DFT results

compound & space group & theory & result \\
\hline
CrRh6Zn5 & Cmmm & r2SCAN & ΔE_hull 2 meV atom⁻¹; atomisation energy per atom 4.03 eV atom⁻¹; electronic density of states at the Fermi level N(EF) 0.46 per eV per atom; unrenormalized Sommerfeld coefficient γ0 13.1 mJ/(mol K²); ρ_calc 10.35 g/cm3 \\
In12Ga7Sn & R-3 & r2SCAN & atomisation energy per atom 2.51 eV atom⁻¹; electronic density of states at the Fermi level N(EF) 0.43 per eV per atom; unrenormalized Sommerfeld coefficient γ0 20.4 mJ/(mol K²); ρ_calc 6.85 g/cm3; energy of formation including the spin-orbit interaction 0.087 eV atom⁻¹ \\